Within DFT (PBEsol), Bi<sub>2</sub>Sn<sub>6</sub>AuPd in P2, monoclinic is found to have a unit cell volume (10 atoms) of 252.3 Å³ and a volume per atom of 25.23 Å³.
MgGeF<sub>6</sub> in Fm-3m, cubic was studied in DFT (PBEsol), where its volume of the conventional unit cell (Z = 4) equals 434.5 Å³ and its volume per atom equals 13.58 Å³.
Within r2SCAN meta-GGA, HgAg<sub>2</sub>GeS<sub>3</sub>Se in Cm, monoclinic is found to have a unit cell volume (Z = 2) of 382.1 Å³.
Within PET-OMat-S (machine-learned potential), Pt<sub>2</sub>NiRh<sub>21</sub> in Immm, orthorhombic is found to have a cell volume V (Z = 2) of 674.5 Å³.
Within r2SCAN+U, MoFe<sub>4</sub>Ba<sub>3</sub>O<sub>12</sub> in R3, rhombohedral is found to have a cell volume V (hexagonal axes) of 749.4 Å³ and a number of atoms in the cell of 60.
Within r2SCAN meta-GGA, TaV<sub>5</sub>SiC<sub>3</sub> in P3m1, trigonal is found to have a volume of the unit cell of 119.1 Å³ and a number of atoms in the cell of 10.
Sr<sub>2</sub>OTe in Cmcm, orthorhombic was studied in DFT (PBEsol), where its unit-cell volume (16 atoms) equals 440.8 Å³.
Mg<sub>2</sub>CaSb<sub>2</sub> in P-3m1, trigonal was studied in r2SCAN meta-GGA, where its unit cell volume equals 141.9 Å³ and its number of atoms in the cell equals 5.
Within PET-MAD-S 1.6 (machine-learned potential), AlAgMg<sub>2</sub>S<sub>4</sub> in I-4, tetragonal is found to have a conventional cell volume (16 atoms) of 351.8 Å³.
Within PET-OMat-S (machine-learned potential), Mn4VFeTi2N2 in I4/mmm is found to have a volume of the unit cell of 220.8 Å³ and a number of atoms in the cell of 20.
TlCoF5 in C2/c was studied in r2SCAN+U, where its cell volume (28 atoms) equals 403.5 Å³.
Within DFT (PBEsol), Zr10Cu4InGa in Cmmm is found to have a unit cell volume of 597.5 Å³, a number of formula units Z of 2 and a volume per atom of 18.67 Å³.
InTa<sub>4</sub>Te<sub>4</sub>Se<sub>4</sub> in F-43m, cubic was studied in DFT (PBE), where its unit cell volume (52 atoms) equals 1396 Å³ and its volume per atom equals 26.84 Å³.
SrSnP2Se6 in Pc was studied in r2SCAN+rVV10, where its conventional cell volume (Z = 2) equals 525.4 Å³.
Within DFT-LDA, MgBr<sub>2</sub> in R-3m, rhombohedral is found to have a cell volume V (hexagonal axes, 9 atoms) of 225.2 Å³.
CuIn4AlSe8 in P-42m was studied in DFT-LDA, where its cell volume (Z = 1) equals 362.3 Å³.
BaThB<sub>2</sub>O<sub>6</sub> in R-3, rhombohedral was studied in r2SCAN meta-GGA, where its unit-cell volume (hexagonal axes) equals 450.9 Å³ and its number of atoms in the cell equals 30.
Within r2SCAN meta-GGA, WMoPtAl in F-43m is found to have a cell volume of 243.3 Å³ and a number of atoms in the cell of 16.
Mo<sub>2</sub>VSi<sub>6</sub> in C222, orthorhombic was studied in r2SCAN meta-GGA, where its unit-cell volume (Z = 2) equals 234.9 Å³.
LiYS2 in R-3m was studied in DFT-LDA, where its unit-cell volume (hexagonal axes) equals 227.7 Å³ and its number of atoms in the cell equals 12.
CuBaSO in Pmmm, orthorhombic was studied in SevenNet-0 (machine-learned potential), where its cell volume equals 79.92 Å³ and its number of formula units Z equals 1.
Ni2In-type CaH2 in P63/mmc was studied in r2SCAN meta-GGA, where its conventional cell volume (Z = 2) equals 66.66 Å³ and its volume per atom equals 11.11 Å³.
Within r2SCAN+U, VF<sub>2</sub> in P-3m1, trigonal is found to have a conventional cell volume (Z = 1) of 38.46 Å³.
Rh2Au3Zn4 in P-3m1 was studied in DFT (PBEsol), where its cell volume equals 130.3 Å³ and its number of atoms in the cell equals 9.
Sn<sub>2</sub>Hf<sub>4</sub>N<sub>3</sub> in Cmcm, orthorhombic was studied in r2SCAN meta-GGA, where its unit cell volume equals 563.0 Å³ and its number of formula units Z equals 4.
Within DFT (PBEsol), Sc2CuSnN4 in P-6m2 is found to have a cell volume V of 104.9 Å³, a number of atoms in the cell of 8 and a volume per atom of 13.11 Å³.
Within BEEF-vdW, TaS2 in R-3m is found to have a unit cell volume (hexagonal axes, 18 atoms) of 381.3 Å³.
SnBi<sub>2</sub>CaO<sub>6</sub> in P-6m2, hexagonal was studied in HSE06 hybrid DFT, where its volume of the conventional unit cell (Z = 1) equals 155.6 Å³ and its volume per atom equals 15.56 Å³.
Within HSE06 hybrid DFT, Ta<sub>2</sub>Ca<sub>3</sub>O<sub>8</sub> in R-3m, rhombohedral is found to have a cell volume (hexagonal axes, Z = 3) of 569.4 Å³.
LaCa<sub>3</sub>Si<sub>8</sub> in P-4m2, tetragonal was studied in r2SCAN meta-GGA, where its volume of the unit cell (Z = 1) equals 251.3 Å³.
Within r2SCAN+rVV10, AlGaZnTe<sub>4</sub> in I-4, tetragonal is found to have a volume of the conventional unit cell of 424.1 Å³, a number of atoms in the cell of 14 and a volume per atom of 30.29 Å³.
Pb<sub>3</sub>SnBr<sub>8</sub> in P-6m2, hexagonal was studied in DFT-LDA, where its cell volume (Z = 1) equals 426.0 Å³.